DFT results

| formula | space group | case | functional | remark | energy of cleavage [J/m²] |
|---|---|---|---|---|---|
| HfTiS<sub>2</sub>Se<sub>2</sub> | Pm | 2D form, 1-layer-thick film | PBE+D3(BJ) | - | 0.45 |
| TiPS<sub>3</sub> | R-3 | 2D form, 1-layer-thick film | r2SCAN | doubtful: it includes the strain energy of another functional's geometry | -0.01 |